compound  space group  functional  result
NaSr₂OsS₆  Fm-3m  SevenNet-l3i5 (machine-learned potential)  unit cell volume (40 atoms) 964.5 Å³
KAg₂SbTe₄  I-42m  DFT (PBEsol)  volume of the unit cell (16 atoms) 558.5 Å³; volume per atom 34.91 Å³
CrPt₂Pd  P4/mmm  DFT (LDA)  conventional cell volume 55.65 Å³; number of formula units Z 1
Sc₂GaO₄  Pc  DFT (r2SCAN)  conventional cell volume 709.5 Å³; number of atoms in the cell 56
In4Al2B2Sb5As3  Imm2  DFT (PBEsol)  unit cell volume (32 atoms) 847.1 Å³; volume per atom 26.47 Å³
InGaS₂  P3m1  rVV10  conventional cell volume 197.9 Å³; number of formula units Z 2; volume per atom 24.73 Å³
Mg₄RhNi  I422  OFR2  unit-cell volume 207.6 Å³; number of atoms in the cell 12
Fe4RhPt  P2/m  DFT (r2SCAN)  cell volume V 78.12 Å³; number of formula units Z 1